According to r2SCAN, Ta5Ti [C2/m] has a mean first-shell distance ⟨R⟩ for the Ta site of 2.955 Å.